Calculated properties

L12 MnPt3 (Pm-3m) (-1% biaxial strain in the (111) plane) was studied in r2SCAN, where its lowest optical phonon at the zone centre (negative if imaginary) equals 120.0 cm⁻¹. CaCe2PN5 (I4/mcm) was studied in r2SCAN shifted to the HSE06 gap, where its calculated onset above band gap equals 0.38 eV, its onset of direct absorption at 10 per μm equals 2.02 eV, its direct absorption at 589 nm equals 15 per μm and its efficiency of an ideal solar cell 0.5 μm thick by direct absorption equals 19.9 %. Rb2ZnH4 (Pnma) was studied in r2SCAN, where its mean on site force constant (Rb) equals 28 N/m, its mean on site force constant (Zn) equals 171 N/m and its mean on site force constant (H) equals 58 N/m. Pt6CuIn (P4/mmm) was studied in r2SCAN, where its states at Fermi level with spin-orbit coupling equals 0.91 per eV per atom. Within r2SCAN+U, LiMn4O8 (P212121) is found to have a mean phonon frequency (Li) of 398 cm-1, a mean phonon frequency (Mn) of 321 cm-1 and a mean phonon frequency (O) of 480 cm-1. Within r2SCAN, a (102)-oriented CsPd2P2 surface (I4/mmm) is found to have a work function of 3.9 eV. Ti3CuAl2N (Fd-3m) was studied in r2SCAN, where its colour CIELAB (L*) equals 77, its colour CIELAB (a*) equals 2, its colour CIELAB (b*) equals 7 and its colour CIELAB (C*) equals 7. Within r2SCAN, BaCaPtO3 (C2/m) (remark: without LO-TO splitting) is found to have a highest zone-center phonon of 646 cm⁻¹.